Task: estimate the SOGGA result for chalcopyrite CuInS2 ((001) plane strained biaxially by +3%).
Answer: lowest optical phonon at the zone centre (negative if imaginary) 67.80 cm⁻¹

Task: estimate the r²SCAN+U result for Sr2AlMoO6 (space group I4/mmm).
Answer: shear modulus 96.0 GPa, Young's modulus 245 GPa, Poisson ratio 0.28, density 5.62 g/cm³, hydrostatic bulk modulus 184 GPa and universal anisotropy index 0.09

Q: What does HSE06 with spin–orbit coupling give for electrons as charge carriers in Na2MgB4N4H20 (space group I41/a)?
A: The highest power factor over relaxation time (300 K) is 4.6 ×10¹⁰ W/(m K² s), the highest power factor over relaxation time (600 K) is 11 ×10¹⁰ W/(m K² s) and the highest power factor over relaxation time (900 K) is 15 ×10¹⁰ W/(m K² s).

Q: What does r²SCAN+D4 give for the Ag_Si defect in pyrite-type SiN2 (1 out of 16)?
A: The substitution energy is 8.4 eV.

Q: What does DFT-HSE06 give for In3GaSe4 (space group P3m1)?
A: The calculated least direct gap is 1.26 eV.

Q: What does r²SCAN+U+rVV10 give for CuTiF6 (space group P-1)?
A: The calculated least direct gap is 1.15 eV.

Q: What does r²SCAN+rVV10 with HSE06 band edges give for Fm-3m SrO(100) on C2221 Y3TaO7(010)?
A: The valence offset (film less substrate) is 0.405 eV and the conduction offset (film less substrate) is 0.114 eV.

Task: estimate the DD-RSH-CAM result for the H_i defect in α-CaAlF5.
Answer: transition level above valence band (+1/-1) 10.03 eV and transition level below conduction band (+1/-1) 4.34 eV

Task: estimate the rVV10 result for a two-dimensional crystal of CdSbI (space group P21/m) (number of layers: 2) (remark: doubtful: the gap is so narrow that the bands may be crossed or inverted).
Answer: calculated smallest direct gap 0.083 eV

Q: What does optB86b-vdW give for L12 Pt3Ag (space group Pm-3m)?
A: The mean Fermi velocity is 4.191 10⁵ m/s.

Q: What does DFT-r2SCAN give for the chalcopyrite AuInSe2(101) surface?
A: The surface energy is 0.1 J/m².

Task: estimate the r²SCAN with HSE06 band edges result for the V_P defect in chalcopyrite BeGeP2.
Answer: transition level above valence band (+1/0) 0.54 eV, transition level below conduction band (+1/0) 1.07 eV, transition level above valence band (0/-1) 1.11 eV and transition level below conduction band (0/-1) 0.51 eV

Q: What does r²SCAN+rVV10 give for Ba2LaGaTe5 (space group P-1)?
A: The quadrupole coupling size (Ga) is 15.9 MHz and the highest NQR line (Ga) is 9.09 MHz.

Task: estimate the DFT-r2SCAN result for TaNi3Pt4 (space group I4/mmm).
Answer: states at the Fermi level per eV per atom of its element (Ta 5d) 0.31, states at the Fermi level per eV per atom of its element (Ni 3d) 1.02 and states at the Fermi level per eV per atom of its element (Pt 5d) 0.38

Q: What does DFT-PBEsol give for Mn3Pt2 (space group P4/mmm) (remark: not the ground state; doubtful)?
A: The lowest optical phonon at the zone centre (negative if imaginary) is 50.50 cm⁻¹.

Task: estimate the SevenNet-0 (machine-learned potential) result for MgHg2BeZn2S6 (space group Cm).
Answer: transverse speed of sound in a polycrystal 2.148 km/s and elastic Debye temperature 257.1 K

Q: What does r²SCAN+U give for a randomly mixed alloy of Ni0.25Mn0.75MoO4 (space group P2/c)?
A: The mixing energy is 2.9 meV/atom, the interaction parameter is 0.093 eV per shared site, the net spin moment is 0.00 μB/atom, the density is 5.33 g/cm³ and the volume above Vegard's law is -0.2 %.

Task: estimate the DFT-r2SCAN result for Ti11Co4Pd9 (space group Cmmm).
Answer: field gradient Vzz (Co) 4.52 ×10²¹ V/m², field gradient's asymmetry (Co) 0.52, quadrupole coupling size (Co) 45.9 MHz and highest NQR line (Co) 9.57 MHz

Task: estimate the r²SCAN+rVV10 result for Cs3Rb4NaBr8 (space group R-3m).
Answer: electron density of states mass 0.39 m_e, effective density of conduction states at 300 K 6.1e+18 per cm³, distance to the next conduction band 0.83 eV, hole mass 3.8 m_e, hole density of states mass 8.7 m_e and effective density of valence states at 300 K 6.4e+20 per cm³

Q: What does MACE-MPA-0 (machine-learned potential) give for PbTi2GeO6 (space group Fm-3m) (under 8 GPa)?
A: The volume is 12 Å³ per atom.

Task: estimate the DFT-r2SCAN result for the neutral V_Se defect in ZnInAsSe (space group I212121) (Se-rich limit).
Answer: formation energy 2.9 eV

Task: estimate the r²SCAN+D3(BJ)-ATM result for RbLiCdO2 (space group C2/m).
Answer: calculated smallest direct gap 1.774 eV

Task: estimate the HISS+SOC result for a two-dimensional crystal of PbAt2 (bilayer, 180° twist, At on top of At).
Answer: calculated band gap 1.3 eV

Q: What does DFT-r2SCAN give for Eu2Pt2O7 pyrochlore?
A: The formation energy is -1.9 eV per atom.

Task: estimate the DFT-r2SCAN result for MgRhZn (space group Imma).
Answer: electrons per atom (filled shells, Rh 4d) 8.9, band centre from the Fermi level (filled shells, Rh 4d) -2.06 eV, electrons per atom (filled shells, Zn 3d) 10 and band centre from the Fermi level (filled shells, Zn 3d) -7.30 eV

Task: estimate the r²SCAN+rVV10 result for Fm-3m Co(100) on P-3m1 Hf2N2S(01-11) (remark: this method failed a lab check: work of separation).
Answer: work of separation 2.12 J/m²

Task: estimate the r²SCAN+U result for the neutral v_Mn defect in MnV2TeO7 (space group P-1) (Mn-rich limit).
Answer: change of net moment -7 μB

Q: What does r²SCAN+U give for MnAs2O4 (space group C2)?
A: The bulk modulus is 24 GPa.

Q: What does DFT-r2SCAN give for CrRuIr6 (space group P4/mmm)?
A: The mean Bader basin volume (Cr) is 8.8 Å³, the mean Bader basin volume (Ru) is 12.4 Å³ and the mean Bader basin volume (Ir) is 15.0 Å³.

Task: estimate the DFT-HSE06 result for the Al_Y–Al_Y complex in bixbyite Y2O3 (remark: the host may rearrange around Al_Y–Al_Y(+2)).
Answer: net spin moment (charge +2) 2 μB

Task: estimate the DFT-r2SCAN result for Y5PS4 (space group I4/m).
Answer: elastic constant (C11) 204 GPa, elastic constant (C12) 54.4 GPa, elastic constant (C13) 29.3 GPa, elastic constant (C33) 237 GPa, elastic constant (C44) 35.6 GPa and elastic constant (C66) 57.5 GPa

Q: What does optB88-vdW give for C2H6Br5SeTa (space group Cmc21) ((100) plane strained biaxially by +1.6%)?
A: The hole mass (harmonic mean over directions) is 2.694 m_e.